DFT results

We ran HSE on H(O) in amorphous O66.67Zr33.33 (remark: this method failed its lab check; a learned potential made the glass; the carrier often lies away from the defect) and found that its CTL standard deviation across sites, (+1/-1), relative to E_VBM is 0.16 eV. We ran HSE on Ti on Sn's site in amorphous ZnSnO3 (remark: this method failed its lab check; a learned potential made the glass) and found that its CTL standard deviation across sites, (+1/0), relative to E_VBM is 0.22 eV. We ran HSE on Au(i) in amorphous O60La40 (remark: this method failed its lab check; a learned potential made the glass) and found that its CTL standard deviation across sites, (+3/+2), relative to E_VBM is 0.51 eV, its CTL standard deviation across sites, (+2/+1), relative to E_VBM is 0.41 eV, its CTL standard deviation across sites, (+1/0), relative to E_VBM is 0.43 eV, its CTL standard deviation across sites, (0/-1), relative to E_VBM is 0.34 eV, its CTL standard deviation across sites, (+3/+1), relative to E_VBM is 0.44 eV and its CTL standard deviation across sites, (+1/-1), relative to E_VBM is 0.31 eV. When Lu(Hf) in amorphous O66.67Hf33.33 is calculated with HSE (remark: this method failed its lab check; a learned potential made the glass), the CTL standard deviation across sites, (0/-1), relative to E_VBM is 0.23 eV. We ran HSE on Ge(Sn) in amorphous O66.67Sn33.33 (remark: this method failed its lab check; a learned potential made the glass; only 2 of 6 sites gave a value) and found that its CTL standard deviation across sites, (0/-2), relative to E_VBM is 0.13 eV. When Cr(Ti) in amorphous O66.67Ti33.33 is calculated with HSE (remark: this method failed its lab check; a learned potential made the glass; the carrier often lies away from the defect), the CTL standard deviation across sites, (-1/-2), relative to E_VBM is 0.27 eV. When Sb on In's site in amorphous In2O3 is calculated with HSE (remark: this method failed its lab check; a learned potential made the glass; often metastable), the CTL standard deviation across sites, (+2/0), relative to E_VBM is 0.20 eV. We ran HSE on Cr(Si) in amorphous N57.14Si42.86 (remark: this method failed its lab check in oxides; a learned potential made the glass) and found that its CTL standard deviation across sites, (0/-1), relative to E_VBM is 0.54 eV and its CTL standard deviation across sites, (-1/-2), relative to E_VBM is 0.22 eV. When Bi on Zr's site in amorphous ZrSiO4 is calculated with HSE (remark: this method failed its lab check; a learned potential made the glass), the CTL standard deviation across sites, (0/-1), relative to E_VBM is 0.17 eV and the CTL standard deviation across sites, (-1/-2), relative to E_VBM is 0.28 eV. When P(Ga) in amorphous O60Ga40 is calculated with HSE (remark: this method failed its lab check; a learned potential made the glass), the CTL standard deviation across sites, (+2/0), relative to E_VBM is 0.36 eV. When H(O) in amorphous O45.45Si36.36N18.18 is calculated with HSE (remark: this method failed its lab check in oxides; a learned potential made the glass; HSE06 spreads holes too much in silica), the CTL standard deviation across sites, (+1/0), relative to E_VBM is 0.98 eV, the CTL standard deviation across sites, (0/-1), relative to E_VBM is 0.65 eV and the CTL standard deviation across sites, (+1/-1), relative to E_VBM is 0.39 eV.